{"formula": "LaNbSe4", "sg": "C2/c", "xc": "r²SCAN", "formation enthalpy [eV atom⁻¹]": -1.39}
{"formula": "BaMgSnS4", "sg": "I-4", "xc": "vdW-DF-cx", "formation enthalpy [eV atom⁻¹]": -1.26}
{"formula": "CeAuGa", "sg": "Imm2", "xc": "r²SCAN", "formation enthalpy [eV atom⁻¹]": -0.85}
{"formula": "CdGa2I2Br6", "sg": "P-3", "xc": "rev-vdW-DF2", "formation enthalpy [eV atom⁻¹]": -0.67}
{"formula": "CuTaNbS4", "sg": "P3m1", "xc": "r²SCAN+rVV10", "formation enthalpy [eV atom⁻¹]": -1.09}
{"formula": "CsMoFeP2", "sg": "I-4m2", "xc": "PET-OMat-S (machine-learned potential)", "formation enthalpy [eV atom⁻¹]": -0.40}
{"formula": "Na2HgF4", "sg": "Pbam", "xc": "r²SCAN", "formation enthalpy [eV atom⁻¹]": -2.36}
{"formula": "As2SeS2", "sg": "P21", "xc": "r²SCAN+D4", "formation enthalpy [eV atom⁻¹]": -0.16}
{"formula": "SrMgHfTiO6", "sg": "Pmmm", "xc": "GGA-PBEsol", "formation enthalpy [eV atom⁻¹]": -3.01}
{"formula": "UO2(SO4)", "sg": "P21/c", "experiment": "formation enthalpy -1845.6 kJ/mol, or -2.391 eV/atom (β, 298.15 K, solution calorimetry)", "xc": "HSE06+D3", "formation enthalpy [eV atom⁻¹]": -2.35}
{"formula": "MnTcBr6", "sg": "R-3", "xc": "r²SCAN+U", "formation enthalpy [eV atom⁻¹]": -0.79}
{"formula": "Zr2Mo2CN", "sg": "I-4m2", "xc": "r²SCAN", "formation enthalpy [eV atom⁻¹]": -0.53}